Be$_{3}$IrNi in I4mm was studied in r2SCAN, where its cell volume per atom equals 9.6 Å³ per atom.
Within r2SCAN+U, F$_{6}$TiTl$_{3}$ in Immm is found to have a mean atomic spin moment of titanium including its induced spin density of 1 μ_B.